Q: What does r²SCAN give for B2 Fe2 Ta1 [P21/m, No. 11]?
A: The magnetic moment is 0.15 μB per atom.

Q: What does r²SCAN+rVV10 give for Cs2 Cu2 Np1 Te4 [C2/m, No. 12]?
A: The magnetic moment is 0.00 μB per atom.